1. SmAsSe in P4/nmm: r²SCAN reflectance (λ = 450 nm) 21 %, reflectance (λ = 550 nm) 38 %, reflectance (λ = 633 nm) 56 %, reflectance (λ = 650 nm) 58 %
2. Ca3LaS4 in Cmmm: r²SCAN reflectance (λ = 450 nm) 11 %, reflectance (λ = 550 nm) 8 %, reflectance (λ = 633 nm) 6 %, reflectance (λ = 650 nm) 6 %